First-principles data

At the GFN1-xTB (tight binding) level, cubic InGa3N4 (P-43m, #215) shows a unit-cell volume of 110.4 Å³ and a number of atoms in the cell of 8.

According to LDA, hexagonal hafnium nitride (P63/mmc, #194) has a cell volume V of 44.64 Å³, a number of atoms in the cell of 4 and a volume per atom of 11.16 Å³.

According to r²SCAN, rhombohedral CaSrNCl (R-3m, #166) has a unit-cell volume (hexagonal axes) of 501.9 Å³ and a number of atoms in the cell of 24.

According to r2SCAN+D4, monoclinic Nb2Sb3S4 (P21/m, #11) has a unit cell volume of 820.1 Å³ and a number of atoms in the cell of 36.